Computed values

- Ag2MnGeTe4 (I-42m): r2SCAN+SOC magnetocrystalline anisotropy energy per unit volume 0.034 MJ/m³, magnetocrystalline anisotropy (MCA) 0.052 meV per magnetic atom
- Zn2InCr3S8 (R-3m): r2SCAN+SOC magnetocrystalline anisotropy energy per unit volume -0.10 MJ/m³, magnetocrystalline anisotropy (MCA) -0.057 meV per magnetic atom
- C11H8FeN4O7 (P-1): r2SCAN+SOC magnetocrystalline anisotropy energy per unit volume 0.31 MJ/m³, magnetocrystalline anisotropy (MCA) 0.68 meV per magnetic atom, spin magnetization 0.13 T
- Ti6MnP2 (titanium manganese phosphide) (P-62m): r2SCAN+SOC magnetocrystalline anisotropy energy per unit volume 0.084 MJ/m³, magnetocrystalline anisotropy (MCA) 0.070 meV per magnetic atom, magnetocrystalline anisotropy field μ₀H_A 0.74 T, κ (magnetic hardness) 1.15, theoretical maximum energy product 16 kJ/m³, spin magnetization 0.28 T
- Co-Zn-Ga compound Co2ZnGa (P4/mmm): r2SCAN+SOC magnetocrystalline anisotropy energy per unit volume 2.24 MJ/m³, magnetocrystalline anisotropy (MCA) 0.33 meV per magnetic atom
- TaFeCoAl (F-43m): r2SCAN+SOC magnetocrystalline anisotropy energy per unit volume -2.20 MJ/m³, magnetocrystalline anisotropy (MCA) -0.36 meV per magnetic atom
- Hf-Fe-Al compound Hf4Fe5Al (P4/mmm): r2SCAN+SOC magnetocrystalline anisotropy energy per unit volume 3.78 MJ/m³, magnetocrystalline anisotropy (MCA) 0.71 meV per magnetic atom, spin magnetization 0.20 T
- Sr2MnPt3Si4 (strontium manganese platinum silicide) (P-4m2): r2SCAN+SOC magnetocrystalline anisotropy energy per unit volume 1.47 MJ/m³, magnetocrystalline anisotropy (MCA) 1.7 meV per magnetic atom, magnetocrystalline anisotropy field μ₀H_A 17 T, κ (magnetic hardness) 6.19, theoretical maximum energy product 10 kJ/m³, spin magnetization 0.22 T
- MnGa2O4 (manganese gallate) (I-4): r2SCAN+SOC magnetocrystalline anisotropy energy per unit volume 0.049 MJ/m³, magnetocrystalline anisotropy (MCA) 0.029 meV per magnetic atom [experiment: MnGa2O4 (spinel, Fd-3m): magnetic anisotropy constant -0.0041 MJ/m³ (antiferromagnetic state, derived from spin-reorientation field)]
- WFe5Al4 (P4/mmm): r2SCAN+SOC magnetocrystalline anisotropy energy per unit volume 2.32 MJ/m³, magnetocrystalline anisotropy (MCA) 0.37 meV per magnetic atom
- Ni8Ir2Ge (C2/m): r2SCAN+SOC magnetocrystalline anisotropy energy per unit volume 1.02 MJ/m³, magnetocrystalline anisotropy (MCA) 0.080 meV per magnetic atom, magnetocrystalline anisotropy field μ₀H_A 6.1 T, κ (magnetic hardness) 2.68, theoretical maximum energy product 35 kJ/m³, spin magnetization 0.42 T
- Nb2Fe3Ir (P63/mmc): r2SCAN+SOC magnetocrystalline anisotropy energy per unit volume -6.15 MJ/m³, magnetocrystalline anisotropy (MCA) -1.1 meV per magnetic atom
- Mo5CrSi2 (molybdenum chromium silicide) (P-4m2): r2SCAN+SOC magnetocrystalline anisotropy energy per unit volume 0.22 MJ/m³, magnetocrystalline anisotropy (MCA) 0.16 meV per magnetic atom, spin magnetization 0.07 T
- Ta4FeC2 (tantalum iron carbide) (Cmcm): r2SCAN+SOC magnetocrystalline anisotropy energy per unit volume 1.26 MJ/m³, magnetocrystalline anisotropy (MCA) 0.73 meV per magnetic atom, spin magnetization 0.17 T
- Fe-Pd-Bi compound Fe4Pd15Bi (P4/mmm): r2SCAN+SOC magnetocrystalline anisotropy energy per unit volume -1.10 MJ/m³, magnetocrystalline anisotropy (MCA) -0.51 meV per magnetic atom, spin magnetization 0.70 T
- Tl2MnGeTe4 (I-42m): r2SCAN+SOC magnetocrystalline anisotropy energy per unit volume 0.051 MJ/m³, magnetocrystalline anisotropy (MCA) 0.080 meV per magnetic atom
- CaMn4O8 (C2/m): r2SCAN+SOC magnetocrystalline anisotropy energy per unit volume 1.30 MJ/m³, magnetocrystalline anisotropy (MCA) 0.34 meV per magnetic atom, magnetocrystalline anisotropy field μ₀H_A 3.4 T, κ (magnetic hardness) 1.33, theoretical maximum energy product 184 kJ/m³, spin magnetization 0.96 T
- Ti5Mn7 (P-3m1): r2SCAN+SOC magnetocrystalline anisotropy energy per unit volume -0.97 MJ/m³, magnetocrystalline anisotropy (MCA) -0.15 meV per magnetic atom, spin magnetization 0.51 T
- TiFeCo2Ir2Ga2 (P-4m2): r2SCAN+SOC magnetocrystalline anisotropy energy per unit volume -2.25 MJ/m³, magnetocrystalline anisotropy (MCA) -0.49 meV per magnetic atom, spin magnetization 0.66 T
- FeV3S6 (iron vanadium sulfide) (R-3): r2SCAN+SOC magnetocrystalline anisotropy energy per unit volume -0.28 MJ/m³, magnetocrystalline anisotropy (MCA) -0.076 meV per magnetic atom, spin magnetization 0.07 T
- Fe-Co-Ir compound FeCo4Ir (P4/mmm): r2SCAN+SOC magnetocrystalline anisotropy energy per unit volume 11.5 MJ/m³, magnetocrystalline anisotropy (MCA) 1.0 meV per magnetic atom, magnetocrystalline anisotropy field μ₀H_A 15 T, κ (magnetic hardness) 1.97, theoretical maximum energy product 737 kJ/m³, spin magnetization 1.93 T
- Hf-Fe-Rh compound Hf2FeRh (P4/mmm): r2SCAN+SOC magnetocrystalline anisotropy energy per unit volume 0.54 MJ/m³, magnetocrystalline anisotropy (MCA) 0.22 meV per magnetic atom, spin magnetization 0.14 T
- MnSnF4 (manganese tin fluoride) (I41md): r2SCAN+SOC magnetocrystalline anisotropy energy per unit volume 0.062 MJ/m³, magnetocrystalline anisotropy (MCA) 0.037 meV per magnetic atom
- AgMnTe2 (silver manganese telluride) (P21/m): r2SCAN+SOC magnetocrystalline anisotropy energy per unit volume 1.99 MJ/m³, magnetocrystalline anisotropy (MCA) 1.3 meV per magnetic atom, magnetocrystalline anisotropy field μ₀H_A 11 T, κ (magnetic hardness) 3.53, theoretical maximum energy product 40 kJ/m³, spin magnetization 0.45 T
- Sc3Fe8Zn (R3m): r2SCAN+SOC magnetocrystalline anisotropy energy per unit volume -0.050 MJ/m³, magnetocrystalline anisotropy (MCA) -0.0067 meV per magnetic atom, spin magnetization 1.09 T
- SrFeAlO4 (strontium iron aluminum oxide) (I-4): r2SCAN+SOC magnetocrystalline anisotropy energy per unit volume 0.055 MJ/m³, magnetocrystalline anisotropy (MCA) 0.036 meV per magnetic atom
- Mn-Pd-Au compound Mn2Pd3Au2 (C2/m): r2SCAN+SOC magnetocrystalline anisotropy energy per unit volume 0.19 MJ/m³, magnetocrystalline anisotropy (MCA) 0.066 meV per magnetic atom
- Ra2MnNbO6 (radium manganese niobium oxide) (I4/mmm): r2SCAN+SOC magnetocrystalline anisotropy energy per unit volume 0.80 MJ/m³, magnetocrystalline anisotropy (MCA) 0.70 meV per magnetic atom
- KCrF3 (I4/mcm): r2SCAN+SOC magnetocrystalline anisotropy energy per unit volume -0.44 MJ/m³, magnetocrystalline anisotropy (MCA) -0.20 meV per magnetic atom
- Ni-Ir-Cu compound Ni4IrCu4 (I4/mmm): r2SCAN+SOC magnetocrystalline anisotropy energy per unit volume 12.8 MJ/m³, magnetocrystalline anisotropy (MCA) 1.6 meV per magnetic atom, magnetocrystalline anisotropy field μ₀H_A 110 T, κ (magnetic hardness) 13.84, theoretical maximum energy product 17 kJ/m³, spin magnetization 0.29 T
- Cr-Au-Al compound CrAuAl2 (P4/mmm): r2SCAN+SOC magnetocrystalline anisotropy energy per unit volume 2.67 MJ/m³, magnetocrystalline anisotropy (MCA) 1.0 meV per magnetic atom
- Hf-Fe-Zn compound Hf5FeZn4 (P4/mmm): r2SCAN+SOC magnetocrystalline anisotropy energy per unit volume 0.76 MJ/m³, magnetocrystalline anisotropy (MCA) 0.82 meV per magnetic atom